{"formula": "calcium yttrium sulfide (CaY3S4)", "sg": "I4/mmm", "xc": "r²SCAN", "theoretical band gap [eV]": 0.00}